crystal	space group	case	method	remark	tensile surface stress averaged over directions [N/m]
SrAl2	Imma	(101) surface, ending in Sr over 2 Al	r²SCAN	-	0.9
triclinic CuGeF6(010) surface	P-1	F-terminated, with 2 F beneath	r²SCAN	-	0.4
trigonal BaCa2Sb2(0001) surface	P-3m1	Ca-terminated, with Sb beneath	r2SCAN+rVV10	-	0.8
Nb2PdSe6	C2/m	(40-1) surface, ending in Se over Se, Nb, Se and Pd	r2SCAN+rVV10	-	0.5
tetragonal RbPrTe4(100) surface	P4/nbm	terminated by 2 Te, with RbPr beneath	r2SCAN+rVV10	4f levels left out	0.6
tetragonal Ti6In2N(101) surface	P4/mmm	terminated by half a layer of Ti, with TiIn beneath	r²SCAN	-	1.8
tetragonal CuIr2O6(100) surface	P4_2/mnm	terminated by 2 O (out of 3 O), with O (out of 3 O) and CuIr2 beneath	r²SCAN	-	-1.9
Na2UTe2O10	C2/m	(001) surface, ending in O over Te	r²SCAN	-	-1.3
tetragonal FeSb2O6(001) surface	P4_2/mnm	terminated by half a layer of FeO2, with SbO2 beneath	r²SCAN	-	1.2
cubic NbNi4Rh(110) surface	F-43m	terminated by half a layer of Ni, with NbNi2Rh beneath	r²SCAN	-	1.8
hexagonal Th5Bi3(10-10) surface	P6_3/mcm	Bi-terminated, with Th beneath	r2SCAN+rVV10	-	2.4
monoclinic AgCuTiTe3(20-1) surface	C2/m	Te-terminated, with Te and TiTe beneath	r2SCAN+rVV10	-	0.6
cubic FeGe2(110) surface	Fm-3m	terminated by half a layer of FeGe2, with FeGe2 beneath	r²SCAN	-	1.4
monoclinic Ca2YIrO6(010) surface	P2_1/c	O-terminated, with O beneath	r²SCAN	-	-0.4
trigonal WFeP8(10-10) surface	P-31c	WP2-terminated, with 2 P beneath	r²SCAN	-	-0.7
monoclinic La2Y3Pd2(001) surface	C2/m	Y-terminated, with Pd beneath	r²SCAN	-	0.4
cubic Cr3Al(100) surface	Pm-3n	terminated by half a layer of Cr, with Cr2Al beneath	r²SCAN	-	1.0
Ag2CdSnSe4	I-42m	(102) surface, ending in Ag2CdSnSe4 over Ag2CdSnSe4	r2SCAN+rVV10	-	0.6
orthorhombic Sn2IF3(172) surface	Cmcm	terminated by Sn0.5I0.5 (out of Sn2IF3), with Sn1.5I0.5F3 (out of Sn2IF3) and Sn2IF3 beneath	r²SCAN	-	0.0
orthorhombic PrRe4Si2(010) surface	Cmmm	terminated by half a layer of Pr, with Si beneath	r²SCAN	-	0.3
NASICON Ti2(PO4)3(10-11) surface	-	terminated by O (out of TiO), with half a layer of O, P, O, O, Ti (out of TiO) and O beneath	r²SCAN	-	1.4
cubic TaRuRhZn(100) surface	F-43m	terminated by half a layer of TaZn, with RuRh beneath	r²SCAN	-	3.6
B2 PdCu(110) surface	Pm-3m	PdCu-terminated, with PdCu beneath	r²SCAN	-	1.8
hexagonal Sc2Ni3Si(10-10) surface	P6_3/mmc	Sc2Ni-terminated, with 2 Ni beneath	r²SCAN	-	2.7